## W5Mo4 (332) surface in I4/mmm
r2SCAN meta-GGA results
surface energy: 3.44 J m⁻²

## Cs7Ag4 in P3, (0001) surface
r2SCAN meta-GGA results
surface energy: 0.07 J m⁻²

## As4S4 in C2/c, (201) surface
r2SCAN meta-GGA results
surface energy: 0.06 J m⁻²

## NaCuF3 (010) surface in P2_1/c, F termination above F and Na
r2SCAN meta-GGA results
surface energy: 0.54 J m⁻²

## Ti4Fe in I4/m, (110) surface, 15.0 Å film
HSE06 hybrid DFT results
remark: doubtful: it includes the strain energy of another functional's geometry
surface energy: 1.93 J m⁻²

## W2Co3Si (10-12) surface in P6_3/mmc
r2SCAN meta-GGA results
surface energy: 3.00 J m⁻²

## M-Nb2O5 (110) surface, 4 O termination above 3 O
r2SCAN meta-GGA results
surface energy: 0.51 J m⁻²

## Fe7GaAl4 (10-10) surface in P-3m1, t_film = 3.5 Å
HISS results
remark: doubtful: it includes the strain energy of another functional's geometry
surface energy: 1.88 J m⁻²

## CaLaSn (101) surface in I4/mmm, a half-occupied layer of Ca termination above La
r2SCAN meta-GGA results
surface energy: 0.90 J m⁻²

## Ti2MoC2 (010) surface in C2/m
r2SCAN meta-GGA results
surface energy: 1.93 J m⁻²

## TmRhGe (301) surface in Pnma
r2SCAN meta-GGA results
surface energy: 1.64 J m⁻²

## BaAl2Te4 (010) surface in Cccm
r²SCAN+rVV10 results
surface energy: 0.43 J m⁻²

## PdNi3In6 (11-20) surface in P3m1, t_film = 6.6 Å
r2SCAN meta-GGA results
surface energy: 1.02 J m⁻²

## Be4As2S (101) surface in I-4m2
r²SCAN+rVV10 results
surface energy: 0.72 J m⁻²

## TiCoBi (110) surface in F-43m, ISPIN = 1
r²SCAN+rVV10 results
surface energy: 1.80 J m⁻²

## YSc8 (110) surface in I4/mmm, t_film = 6.9 Å
MS1 results
remark: doubtful: it includes the strain energy of another functional's geometry
surface energy: 1.19 J m⁻²

## MgCuIn (211) surface in F-43m
r²SCAN+rVV10 results
surface energy: 1.07 J m⁻²

## Mg2In (10-10) surface in P-62m
r2SCAN meta-GGA results
surface energy: 0.66 J m⁻²

## Pd5PbP (112) surface in P4/mmm
r2SCAN meta-GGA results
surface energy: 1.09 J m⁻²

## Bi2OSe2 (100) surface in P4/nmm, Bi2OSe2 termination above Bi2OSe2
r²SCAN+rVV10 results
surface energy: 0.57 J m⁻²

## Ag2HgSiTeSe3 in Cm, (001) surface
r²SCAN+rVV10 results
surface energy: 0.36 J m⁻²

## RbYZnTe3 (011) surface in Cmcm
r2SCAN meta-GGA results
surface energy: 0.30 J m⁻²

## Sc3P2 (101) surface in Pnma, P (out of Sc2P) termination above 2 Sc (out of Sc2P) and ScP
r2SCAN meta-GGA results
surface energy: 1.25 J m⁻²

## Mn3Ir (10-10) surface in P6_3/mmc
r2SCAN meta-GGA results
surface energy: 1.73 J m⁻²

## Tl3AsSe3 (11-20) surface in R3m, t_film = 4.9 Å
r2SCAN meta-GGA results
surface energy: 0.23 J m⁻²

## RuAsTe (001) surface in P2_1/c, t_film = 8.8 Å
PET-MAD-S 1.6 (machine-learned potential) results
surface energy: 1.05 J m⁻²

## SmHfZr4GeNbO16 (010) surface in P222_1
r2SCAN meta-GGA results
surface energy: 1.07 J m⁻²

## LiPd3H4 (201) surface in Pbam
r2SCAN meta-GGA results
surface energy: 0.76 J m⁻²

## TiB (0001) surface in P6_3/mmc
r2SCAN meta-GGA results
surface energy: 2.20 J m⁻²

## Hf2Sb (001) surface in I4/mmm
DFT (PBEsol) results
surface energy: 1.35 J m⁻²

## ordered In0.2Ga0.8As (301) surface in P2_1
r²SCAN+rVV10 results
surface energy: 0.73 J m⁻²

## rutile NbO2 (100) surface in P4_2/mnm
r2SCAN meta-GGA results
surface energy: 1.18 J m⁻²